{"compound": "face-centered cubic Pd", "method": "GFN1-xTB (tight binding)", "unit cell volume [Å³]": 63.21, "number of atoms in the cell": 4}
{"compound": "tetragonal AlAu", "space_group": "P4/nmm", "method": "GGA-PBEsol", "unit cell volume (Z = 2) [Å³]": 65.90}